With r²SCAN, we obtain for Nb5Cr (Cmmm) a volume of the conventional unit cell of 203.0 Å³ and a number of formula units Z of 2. With revPBE, we obtain for HfSnO4 (I41/a) a volume of the unit cell of 286.5 Å³ and a number of atoms in the cell of 24. With r²SCAN, we obtain for LaMnO(BO3) (Pnma) a cell volume (Z = 4) of 340.8 Å³. With r2SCAN+rVV10, we obtain for Ag2PbSeS2 (Cmc21) a unit cell volume (Z = 4) of 625.4 Å³ and a volume per atom of 26.06 Å³. Calculations on Mg2Sc2MnS6 (C2/m) with HSE yield a unit cell volume of 427.3 Å³ and a number of atoms in the cell of 22. With GGA-PBE, we obtain for Ti4N4SO (Cm) a unit-cell volume (Z = 2) of 342.9 Å³ and a volume per atom of 17.15 Å³. With r²SCAN, we obtain for Er2Mo2C3 (C2/m) a conventional cell volume of 202.2 Å³ and a number of atoms in the cell of 14. Calculations on HfZrZn2Cu2Al2 (P-4m2) with GGA-PBEsol yield a cell volume V of 121.8 Å³ and a number of formula units Z of 1. Calculations on terbium scandate (Pnma) with r2SCAN+rVV10 yield a unit cell volume (20 atoms) of 244.2 Å³. With MACE-MPA-0 (machine-learned potential), we obtain for Si3GeO8 (C2) a cell volume V of 376.9 Å³ and a number of formula units Z of 2. With r²SCAN, we obtain for SrCuIrO5 (C2/c) a volume of the conventional unit cell of 404.8 Å³, a number of formula units Z of 4 and a volume per atom of 12.65 Å³. With HSE, we obtain for Ba2ZnMoO6 (P-3m1) a volume of the conventional unit cell of 149.1 Å³ and a number of formula units Z of 1. With GGA-PBEsol, we obtain for Cs2RbKCd4Sb4 (C2/m) a unit cell volume of 891.0 Å³, a number of formula units Z of 2 and a volume per atom of 37.12 Å³. Calculations on ordered chalcopyrite zinc tin phosphide with r2SCAN+rVV10 yield a volume of the conventional unit cell of 357.8 Å³, a number of atoms in the cell of 16 and a volume per atom of 22.36 Å³. Calculations on LaSnSb2 (P4/nmm) with r²SCAN yield a cell volume V (Z = 2) of 240.5 Å³. Calculations on Cd3Se2Te (P3m1) with GGA-PBEsol yield a unit cell volume of 181.2 Å³, a number of atoms in the cell of 6 and a volume per atom of 30.20 Å³.